compound; symmetry; method; reflectivity at 450 nm [%]; reflectivity at 550 nm [%]; reflectivity at 633 nm [%]; reflectivity at 650 nm [%]
Mg5Rh6V; Cmmm; DFT (r2SCAN); 62; 61; 59; 59
LaMnRu; Imma; DFT (r2SCAN); 54; 54; 55; 56
AsBa2Ga2Ge2; C2/m; DFT (r2SCAN); 45; 48; 46; 45
Al2CaZn3; P6/mmm; DFT (r2SCAN); 69; 70; 66; 66
SrAg4Al9; I4/mcm; DFT (r2SCAN); 69; 71; 71; 71
A15 SnZr3; -; DFT (r2SCAN); 47; 55; 58; 59
PtRh2Zn3; P-3m1; DFT (r2SCAN); 51; 55; 54; 54
CuMg5; C2/m; DFT (r2SCAN); 88; 88; 87; 87
Sr2Rh2Ga; Immm; DFT (r2SCAN); 44; 46; 47; 46
BiLaPd2; P63/mmc; DFT (r2SCAN); 41; 35; 28; 31
IrRh5; P4/mmm; DFT (r2SCAN); 77; 82; 82; 82
AlCuSc2; P4/mmm; DFT (r2SCAN); 50; 53; 55; 55
NiZnSn; F-43m; DFT (r2SCAN); 52; 44; 53; 55
GaLaMgY; F-43m; DFT (r2SCAN); 58; 60; 57; 56
dicalcium ruthenate; I4/mmm; DFT (r2SCAN); 20; 18; 12; 12
MgW4Ir5; P4/mmm; DFT (r2SCAN); 57; 58; 58; 58
LaN2; C2/c; DFT (r2SCAN); 23; 34; 52; 56
Au2Mg4Pd3; C2/m; DFT (r2SCAN); 52; 61; 73; 74
InMg2Si; P21/m; DFT (r2SCAN); 68; 64; 59; 58
LaS4Sc2; Cmcm; DFT (r2SCAN); 22; 17; 13; 12
AgP2Y; P4/nmm; DFT (r2SCAN); 38; 43; 40; 40
Sr2Zn4Ga3Si; P-4m2; DFT (r2SCAN); 51; 52; 49; 50
Sr2ZnSn3; Pmm2; DFT (r2SCAN); 46; 47; 41; 40
CFe2Ga2La; P4/mmm; DFT (r2SCAN); 51; 49; 52; 52